According to r²SCAN, UNi2Si2 (I4/mmm) has a unit cell volume of 149.4 Å³ and a number of formula units Z of 2.
At the r²SCAN+rVV10 level, Ag4Te2SeS5 (Amm2, orthorhombic) shows a unit cell volume of 589.2 Å³ and a number of formula units Z of 2.
According to r²SCAN, BaCaCdAsBi (Cmc21, orthorhombic) has a unit cell volume of 636.1 Å³ and a number of atoms in the cell of 20.
According to optB86b-vdW, Ba3IrAu (R3, rhombohedral) has a unit cell volume (hexagonal axes) of 1497 Å³ and a number of atoms in the cell of 45.
According to r²SCAN, TlLuMg2O5 (P63/mmc, hexagonal) has a unit cell volume (18 atoms) of 247.3 Å³.
According to r²SCAN, KNa3Cu2As2 (Pm) has a unit cell volume (8 atoms) of 180.6 Å³.
According to PBEsol, Sc6Sn2As (P-62m, hexagonal) has a unit cell volume (9 atoms) of 194.3 Å³.
At the PBE level, Ag2O (Fd-3m) shows a unit cell volume of 714.2 Å³, a number of formula units Z of 16 and a volume per atom of 14.88 Å³.
At the MACE-MPA-0 (machine-learned potential) level, Ir2In2Al (C2/m, monoclinic) shows a unit cell volume of 180.2 Å³ and a number of atoms in the cell of 10.
According to PBEsol, AgCu2Pt (P-6m2, hexagonal) has a unit cell volume of 55.10 Å³ and a number of atoms in the cell of 4.
According to PBE, CaGdAlO4 (I4mm, tetragonal) has a unit cell volume of 163.1 Å³ and a number of formula units Z of 2.
According to r²SCAN, Er5Pd2Au (P4/ncc) has a unit cell volume of 763.2 Å³, a number of atoms in the cell of 32 and a volume per atom of 23.85 Å³.
At the r²SCAN level, Na3Zn2AuO6 (C2/m) shows a unit cell volume of 264.2 Å³ and a number of atoms in the cell of 24.
According to PET-OMAD-S (machine-learned potential), BaS (Pm-3m) has a unit cell volume of 54.19 Å³ and a number of formula units Z of 1.
According to PBEsol, MoFeP (Pnma, orthorhombic) has a unit cell volume (12 atoms) of 141.2 Å³.
According to PBEsol, InGa3Al2P2As4 (P1, triclinic) has a unit cell volume (Z = 1) of 272.0 Å³.
At the LDA level, Sr2HfTiO6 (Amm2) shows a unit cell volume (20 atoms) of 252.7 Å³.
At the PBEsol level, Cu2GeSTe2 (Imm2, orthorhombic) shows a unit cell volume (12 atoms) of 278.4 Å³ and a volume per atom of 23.20 Å³.
At the PET-OMat-S (machine-learned potential) level, Sc3Pd2Cu (P4/mmm) shows a unit cell volume of 107.4 Å³, a number of formula units Z of 1 and a volume per atom of 17.90 Å³.
According to PBEsol, Mn4S3Te (Cm, monoclinic) (remark: not the ground state) has a unit cell volume of 366.8 Å³, a number of formula units Z of 2 and a volume per atom of 22.92 Å³.
According to r²SCAN+rVV10, Mo4S3Se3Te2 (P3m1) has a unit cell volume of 247.0 Å³ and a number of formula units Z of 1.
At the MACE-MPA-0 (machine-learned potential) level, FeO2 (Fd-3m, cubic) shows a unit cell volume (Z = 16) of 612.6 Å³.
At the PBE level, Cs3Tl3Bi2 (Cmcm, orthorhombic) shows a unit cell volume (Z = 4) of 1653 Å³.
According to r²SCAN+rVV10, Ga2Te5 (P4/mcc, tetragonal) has a unit cell volume of 453.2 Å³ and a number of formula units Z of 2.
According to r²SCAN+U, Sr2CoZrO6 (Fm-3m, cubic) has a unit cell volume (Z = 4) of 486.4 Å³.
At the PBE level, tetragonal BaNi2As2 (I4/mmm) shows a unit cell volume (10 atoms) of 206.9 Å³.
At the r²SCAN+rVV10 level, NaCl-type LaSb shows a unit cell volume of 278.7 Å³ and a number of atoms in the cell of 8.
At the r²SCAN level, Li2YSbTe4 (P2/m) shows a unit cell volume (Z = 1) of 231.4 Å³.
According to PET-MAD-S 1.6 (machine-learned potential), InAl4N4Sb (I-4) has a unit cell volume (Z = 2) of 280.6 Å³ and a volume per atom of 14.03 Å³.
At the r²SCAN+rVV10 level, SnS3 (P21/m, monoclinic) shows a unit cell volume (16 atoms) of 503.2 Å³ and a volume per atom of 31.45 Å³.
At the r²SCAN level, Ir4Si5 (P-4c2, tetragonal) shows a unit cell volume of 535.0 Å³ and a number of atoms in the cell of 36.
At the r²SCAN+rVV10 level, ScPtGa (Pnma, orthorhombic) shows a unit cell volume (Z = 4) of 204.7 Å³.